Calculations on MnAg2Ga in P4/mmm with DFT (r2SCAN) yield a net moment of 0.00 μB/formula unit.

With hybrid DFT (HSE06), we obtain for FeLa$_2$O$_5$ in #14 a net magnetic moment of 0.00 μB per formula unit.